tetragonal CmZnAl3 (I4mm, tetragonal) / r2SCAN meta-GGA / energy above hull: 10 meV/atom / cohesive energy: 3.57 eV/atom / states at Fermi level: 0.35 per eV per atom / unenhanced Sommerfeld coefficient: 0.99 ×10⁻⁴ k_B/K per atom / density: 6.84 g/cm³ / net moment: 0.00 μB per formula unit
hexagonal Ti2TaC (P63/mmc, hexagonal) / PBEsol+DMFT / electronic heat capacity coefficient γ: 9.932 mJ/(mol K²)